First-principles data

PBEsol+DMFT run on PdAlTe4 in C2/m, -0.8% biaxial strain in the (001) plane finished: electronic specific-heat coefficient γ = 5.754 mJ/(mol K²)
PBEsol+DMFT run on ReRhCoSi in #216 finished: electronic specific-heat coefficient γ = 33.652 mJ/(mol K²)
PBEsol+DMFT run on FeRh2S4 in P-1, -1% uniaxial strain along [001] finished: electronic specific-heat coefficient γ = 20.419 mJ/(mol K²)
PBEsol+DMFT run on ZrCoNi2Al4 in P4/mmm finished: electronic specific-heat coefficient γ = 13.688 mJ/(mol K²)